Calculated properties

| Compound | Symmetry | System | Method | Remark | Result |
|---|---|---|---|---|---|
| InScTe3 | P21/m | - | r2SCAN+D3(BJ)+SOC | - | hole mass (harmonic mean over directions) 0.340 m_e |
| La6MoO12 | R-3 | - | PBEsol | doubtful | hole mass (harmonic mean over directions) 2.781 m_e |
| Sr3Lu4O9 | R3 | - | PBEsol | - | hole mass (harmonic mean over directions) 1.204 m_e; shear modulus (Hill average) 55.65 GPa; Young's modulus (Hill average) 145.5 GPa; elastic constant C11 216.7 GPa; elastic constant C12 102.7 GPa; elastic constant C13 63.40 GPa |
| Al2InNP2 | I-4m2 | - | WC | doubtful: the gap is so narrow that the bands may be inverted | hole mass (harmonic mean over directions) 0.164 m_e |
| C12H16CdN2S8 | C2/m | +1.6% biaxial strain in the (010) plane | r2SCAN+rVV10 | doubtful | hole mass (harmonic mean over directions) 2.882 m_e |
| C4H12F4O2Se2Sn2 | P-1 | -2.4% uniaxial strain along [100] | HSE06+D3 | doubtful: the cell may not be fully relaxed | hole mass (harmonic mean over directions) 2.397 m_e; energy relative to the unstrained cell 0.355 meV/atom; uniaxial stress, positive in tension -0.299 GPa |
| Zn3CdMgSe5 | Imm2 | - | PBEsol | - | hole mass (harmonic mean over directions) 0.290 m_e; shear modulus (Hill average) 21.70 GPa; Young's modulus (Hill average) 57.91 GPa; Poisson's ratio (Hill average) 0.334; longitudinal speed of sound in a polycrystal 4.176 km/s |
| Sb2OSeS | P1 | - | LDA | - | hole mass (harmonic mean over directions) 0.247 m_e; shear modulus (Hill average) 16.06 GPa; Young's modulus (Hill average) 41.58 GPa; Poisson's ratio (Hill average) 0.295; longitudinal speed of sound in a polycrystal 3.125 km/s; transverse speed of sound in a polycrystal 1.686 km/s |